crystal & space group & theory & remark & result \\
\hline
Re5Os4B & P-6m2 & DFT (r2SCAN) & - & unit-cell volume (10 atoms) 135.7 Å³; volume per atom 13.57 Å³ \\
Ga$_{2}$Ti$_{2}$W & P4/mbm & DFT (PBEsol) & - & conventional cell volume (10 atoms) 153.5 Å³ \\
Ca$_{5}$S$_{4}$Se & I4/mmm & DFT (r2SCAN) & - & cell volume (20 atoms) 476.4 Å³ \\
yttrium niobate (YNbO$_{4}$) & P2$_{1}$ & MACE-MPA-0 (machine-learned potential) & - & volume of the conventional unit cell (Z = 2) 150.4 Å³ \\
wolframite InTaO4 & P2/c & MACE-MPA-0 (machine-learned potential) & - & cell volume V 150.5 Å³; number of atoms in the cell 12; volume per atom 12.54 Å³ \\
Ag$_{2}$AuCoIn$_{2}$ & P3m1 & DFT (r2SCAN) & - & volume of the conventional unit cell 107.5 Å³; number of formula units Z 1 \\
AlIrMnPt & F-43m & r2SCAN+rVV10 & - & unit-cell volume (16 atoms) 224.6 Å³; volume per atom 14.04 Å³ \\
C$_{4}$H$_{8}$N$_{6}$ & P2$_{1}$/c & r2SCAN+rVV10 & - & unit cell volume (72 atoms) 630.7 Å³; volume per atom 8.760 Å³ \\
Te$_{4}$Ti & P4/mcc & r2SCAN+rVV10 & - & cell volume V 292.6 Å³; number of atoms in the cell 10 \\
α-dibismuth trimolybdenum dodecaoxide & - & DFT (PBE) & it relaxed far from the starting structure & volume of the unit cell 1036 Å³; number of formula units Z 4 \\
VMo2TaS8 & Pmm2 & r2SCAN+D3(BJ) & - & cell volume V (12 atoms) 217.0 Å³; volume per atom 18.08 Å³ \\
iron disilicide (FeSi$_{2}$) & Fmmm & PET-OMat-S (machine-learned potential) & - & volume of the unit cell (24 atoms) 298.8 Å³ \\
CuOSc & P4/nmm & DFT (r2SCAN) & - & conventional cell volume (6 atoms) 85.38 Å³; volume per atom 14.23 Å³ \\
2H-tungsten disulfide & P6$_{3}$/mmc & rev-vdW-DF2 & - & cell volume V (6 atoms) 108.2 Å³ \\
Nb$_{2}$NiPt & P4/mmm & HSEsol+SOC & - & cell volume V 58.61 Å³; number of formula units Z 1; volume per atom 14.65 Å³ \\
PdCu2Zn5 & I4/mmm & DFT (r2SCAN) & - & unit-cell volume 210.7 Å³; number of atoms in the cell 16 \\